First-principles data

## MgPuCl₆ (#12)
r2SCAN+rVV10 results
hole mass within layers: 1.9 m_e
hole density of states mass: 1.4 m_e
effective density of valence states at 300 K: 4.3e+19 per cm³
distance to the next valence band of its spin: 0.23 eV
distance to the valence top of the other spin: 0.46 eV